Computed values

LaIr2Ge2 (I4/mmm, tetragonal) (element: Ge) was studied in r²SCAN, harmonic, at constant volume, where its constant-volume heat capacity at 298 K (r2SCAN, harmonic approximation) equals 118.5 J/(mol K).